DFT results

rSCAN run on Ni₂InSn₂ in P3m1, #156 finished: near-Fermi-level density of states (DOS, window half-width ≈ 0.2 eV) = 0.473 states/eV per atom
HSE06 run on Ba₃Pd₇In₂, (100)-oriented film, slab thickness of about 14 Å, surface indexed in the ordered cell (remark: doubtful: a label or description may not fit the structure that was computed) finished: near-Fermi-level density of states (DOS, window half-width ≈ 0.2 eV) = 0.397 states/eV per atom
HSE06 run on PdTiNi₂Ge₂ in P6̄m2, #187, using the PdCoNi₂Ge₂ cell parameters finished: near-Fermi-level density of states (DOS, window half-width ≈ 0.2 eV) = 0.387 states/eV per atom
WC run on Hf3Pt2NiAl3 in P-62m finished: near-Fermi-level density of states (DOS, window half-width ≈ 0.2 eV) = 0.295 states/eV per atom
r2SCAN+rVV10 run on In₃Al₂P₄Sb in R3m, #160, (0001)-plane biaxial strain: +4.5%, cell clamped out of plane finished: near-Fermi-level density of states (DOS, window half-width ≈ 0.2 eV) = 0.022 states/eV per atom, strain energy = 47.07 meV atom⁻¹, ⟨σ∥⟩ (tension positive) = 6.068 GPa
PBEsol run on Mg₃Pd, (112̄0)-oriented film, around 12 angstroms thick, outermost magnesium swapped out for cadmium finished: near-Fermi-level density of states (DOS, window half-width ≈ 0.2 eV) = 0.493 states/eV per atom
PBEsol run on Hg₂AlBi₅ in Cm, #8 finished: near-Fermi-level density of states (DOS, window half-width ≈ 0.2 eV) = 0.425 states/eV per atom
SCAN run on ZnScSe₂ in R3̄m, #166, using the MgScSe₂ cell parameters finished: near-Fermi-level density of states (DOS, window half-width ≈ 0.2 eV) = 0.549 states/eV per atom, average vF = 3.090 10⁵ m/s
HSE06 run on MgTiCu₄ in F4̄3m, #216 finished: near-Fermi-level density of states (DOS, window half-width ≈ 0.2 eV) = 0.392 states/eV per atom
HSE06 run on Nb₄Ni in Fmmm, #69 finished: near-Fermi-level density of states (DOS, window half-width ≈ 0.2 eV) = 0.815 states/eV per atom
PBEsol run on FePd₄Ni₄ in I4/mmm, #139, (110)-plane biaxial strain: +3%, cell clamped out of plane finished: near-Fermi-level density of states (DOS, window half-width ≈ 0.2 eV) = 1.103 states/eV per atom, spin polarisation near the Fermi level = -70.62 %, maximum local spin moment = 3.159 μB, strain energy = 28.10 meV atom⁻¹, ⟨σ∥⟩ (tension positive) = 11.24 GPa
r2SCAN run on B2 CoGa in Pm3̄m, #221, +1% isotropic strain within the (111) plane finished: near-Fermi-level density of states (DOS, window half-width ≈ 0.2 eV) = 0.643 states/eV per atom, average vF = 2.579 10⁵ m/s, strain energy = 2.933 meV atom⁻¹, ⟨σ∥⟩ (tension positive) = 3.962 GPa
r2SCAN+rVV10+SOC run on Rh₃AsP in I2₁2₁2₁, #24, (100)-plane biaxial strain: +2.4%, cell clamped out of plane finished: near-Fermi-level density of states (DOS, window half-width ≈ 0.2 eV) = 0.501 states/eV per atom, strain energy = 24.37 meV atom⁻¹, ⟨σ∥⟩ (tension positive) = 10.60 GPa
r2SCAN run on hcp Co in P63/mmc finished: near-Fermi-level density of states (DOS, window half-width ≈ 0.2 eV) = 0.775 states/eV per atom, spin polarisation near the Fermi level = -68.03 %, maximum local spin moment = 1.818 μB [experimental value: ordered moment = 1.72 μB (for Co, 0 K, neutron diffraction)]
BEEF-vdW run on ZrNiCuAl in P3̄m1, #164 finished: near-Fermi-level density of states (DOS, window half-width ≈ 0.2 eV) = 0.570 states/eV per atom
r2SCAN+rVV10 run on ZrAg₃ in Pm3̄m, #221, using the VAg₃ cell parameters finished: near-Fermi-level density of states (DOS, window half-width ≈ 0.2 eV) = 1.286 states/eV per atom, average vF = 2.769 10⁵ m/s
PBEsol run on Ti2CrGa2 in P4/mbm finished: near-Fermi-level density of states (DOS, window half-width ≈ 0.2 eV) = 0.837 states/eV per atom, spin polarisation near the Fermi level = -41.35 %, maximum local spin moment = 1.631 μB
AM05 run on MnNi₃Ga₂ in P3̄m1, #164, -1.5% isotropic strain within the (0001) plane finished: near-Fermi-level density of states (DOS, window half-width ≈ 0.2 eV) = 0.588 states/eV per atom, spin polarisation near the Fermi level = -23.44 %, maximum local spin moment = 3.277 μB
N12 run on RhIn₂ in P6̄2m, #189, (101̄0) facet, 12.8 Å slab finished: near-Fermi-level density of states (DOS, window half-width ≈ 0.2 eV) = 0.502 states/eV per atom
PBEsol run on HfSb₂ (hafnium diantimonide) in P4/nmm, #129, sheared by +2.25% between the [110] and [001] axes finished: near-Fermi-level density of states (DOS, window half-width ≈ 0.2 eV) = 0.367 states/eV per atom, strain energy = 1.075 meV atom⁻¹, shearing stress = 0.631 GPa
rVV10+SOC run on Nb3S5Se in P3m1 finished: near-Fermi-level density of states (DOS, window half-width ≈ 0.2 eV) = 0.949 states/eV per atom
HSE06 run on Sr₃Ni₃Ga₄ in R3m, #160, (112̄0) facet, 15.4 Å slab finished: near-Fermi-level density of states (DOS, window half-width ≈ 0.2 eV) = 0.367 states/eV per atom
LDA run on TiIrCuAl5 in P3m1, +3% biaxial strain in the (0001) plane finished: near-Fermi-level density of states (DOS, window half-width ≈ 0.2 eV) = 0.543 states/eV per atom
r2SCAN+D3(BJ) run on ordered ZrS₁.₅Se₀.₅ in Fmm2, #42, at 12 GPa finished: near-Fermi-level density of states (DOS, window half-width ≈ 0.2 eV) = 0.394 states/eV per atom
LDA run on LaPt₂Au in P4/mmm, #123 finished: near-Fermi-level density of states (DOS, window half-width ≈ 0.2 eV) = 0.348 states/eV per atom, average vF = 3.644 10⁵ m/s
revTPSS run on LaLi₃Al₂ in P6/mmm, #191, uniaxial [112̄0] strain of +1%, laterally clamped (remark: doubtful: the cells may differ in a second way, such as a distortion that only some of them made, so their differences needn't come from the stated change) finished: near-Fermi-level density of states (DOS, window half-width ≈ 0.2 eV) = 0.728 states/eV per atom
WC run on MoSi2-type Au₂Al, -1% isotropic strain within the (001) plane finished: near-Fermi-level density of states (DOS, window half-width ≈ 0.2 eV) = 0.231 states/eV per atom, average vF = 11.66 10⁵ m/s
r2SCAN run on LaIrGeN in P4/nmm, #129 finished: near-Fermi-level density of states (DOS, window half-width ≈ 0.2 eV) = 0.287 states/eV per atom
SCAN+rVV10 run on Ir₃NiSi₂ in P4̄m2, #115 finished: near-Fermi-level density of states (DOS, window half-width ≈ 0.2 eV) = 0.543 states/eV per atom
r2SCAN+D3(BJ) run on Ir2CuTa in Fm-3m finished: near-Fermi-level density of states (DOS, window half-width ≈ 0.2 eV) = 0.177 states/eV per atom, average vF = 4.452 10⁵ m/s
PBEsol run on Nb₂Ru in P3̄m1, #164, at 8 GPa finished: near-Fermi-level density of states (DOS, window half-width ≈ 0.2 eV) = 0.481 states/eV per atom
r2SCAN run on TaNi6Sn in P4/mmm, +2% biaxial strain in the (110) plane finished: near-Fermi-level density of states (DOS, window half-width ≈ 0.2 eV) = 0.586 states/eV per atom, strain energy = 11.60 meV atom⁻¹, ⟨σ∥⟩ (tension positive) = 7.267 GPa